First-principles data

At the r2SCAN level, Sc8SiTe3 (space group Pm, #6) shows a calculated Eg (with SOC) of 0.00 eV.
According to r2SCAN, intermetallic SrPd2ZnAl (space group I-4m2, #119) has a g(EF) of 0.39 per eV per atom.
At the r2SCAN+rVV10 level, SrGaBi (space group Pnma) (remark: metallic, and in good metals electrons carry most of the heat) shows a K/G of 2.10, a vl of 2.99 km/s, a shear sound velocity of 1.62 km/s, an average elastic wave velocity vm of 1.80 km/s, a Debye temperature θD of 170 K and a theoretical minimum κL of 0.35 W/(m K).
At the r2SCAN level, the (100) surface of TaZn2P3 (space group Cmc21) shows an E_vac − E_VBM of 5.82 eV.
At the HSE06 with spin–orbit coupling level, hole transport in ZnO (zinc oxide) shows a peak relaxation-time-normalized power factor at 300 K of 14 ×10¹⁰ W/(m K² s), a peak relaxation-time-normalized power factor at 600 K of 39 ×10¹⁰ W/(m K² s) and a peak relaxation-time-normalized power factor at 900 K of 63 ×10¹⁰ W/(m K² s).
According to HISS, Tl4Cr2F2I3Cl3 (space group C2, #5) has a calculated band-gap energy of 2.32 eV.
According to r2SCAN+rVV10, an Ag(100)/Ba2MgWO6(100) stack (remark: this method failed a lab check: work of separation) has an interfacial work of separation of 0.946 J/m2.
According to r2SCAN, the (120) facet of Mo2O5 (molybdenum oxide) (space group I-4, #82) has a WF of 4.70 eV.
At the HSE06 level, Au substituting for Ag in Zr2AgSe4 (space group I41/amd) (1 in 4) shows an electronic DOS in a window of about ±0.4 eV centered on the Fermi energy of 0.374 states/eV per atom.
At the r2SCAN+rVV10 level, ThTe4 (thorium telluride) (space group I222, #23) shows a calculated band-gap energy of 0.26 eV.
At the r2SCAN level, Al10Ge2O19 (space group Cmc2_1, #36) shows a vibrational Helmholtz free energy at 50 K of 90 meV atom⁻¹, a vibrational Helmholtz free energy at 100 K of 89 meV atom⁻¹, a vibrational Helmholtz free energy at 200 K of 84 meV atom⁻¹, a vibrational Helmholtz free energy at 298 K of 74 meV atom⁻¹, a vibrational Helmholtz free energy at 600 K of 10 meV atom⁻¹ and a vibrational Helmholtz free energy at 1000 K of -126 meV atom⁻¹.
At the PBEsol level, the (110) facet of intermetallic Co4PdNi (space group Amm2, #38) (film 6.4 angstroms in thickness) shows a surface energy of 2.60 J/m2.
At the r2SCAN level, intermetallic Ba4PdAu3 (space group Pmm2, #25) shows a mean atomic volume of 33.0 Å^3/atom.
According to r2SCAN, Al8Ta6O27F (space group P1, #1) has an E_form of -3.16 eV per atom.
According to r2SCAN, PtScO2 (platinum scandium oxide) (space group R-3m, #166) has an E_form of -2.37 eV per atom.
According to r2SCAN+rVV10, C18H14BrNO2 (space group P-1, #2) has an electron effective mass of 4.40 m_e.